Formula	Method	Conventional cell volume (Z = 2) [Å³]
body-centered cubic Ag3PO4	HSE06+D3	214.2